crystal; symmetry; functional; remark; net moment per formula unit [μB]
Cu2O3; Fdd2; SCAN; -; 0.00
Y₂HfN₃; R-3m, #166; r2SCAN meta-GGA; -; 0.00
Li₂FeTe₂; P-4m2, #115; DFT (PBE); "not the ground state; doubtful"; 4.00
MnCo₂Ga₃; P-3m1, #164; r2SCAN meta-GGA; -; 4.95
Ca₂CuIrO₆; P-1, #2; r2SCAN meta-GGA; -; 0.00
LaSc3InN5; P1; r2SCAN meta-GGA; the magnetic order is undecided; 0.14
Y2Fe14Ga3C2; C2/m; r2SCAN meta-GGA; -; 34.0
RbLaMo₂O₈; P4/nnc, #126; r2SCAN meta-GGA; -; 0.00